Simulation summary

PBEsol predicts that PbB2Se4 [I422] has a cell volume V of 300.6 Å³ and a number of atoms in the cell of 14.